## Ga$_3$BN$_2$P$_2$ (P3m1)
MACE-MPA-0 (machine-learned potential) results
cell volume (Z = 1): 111.0 Å³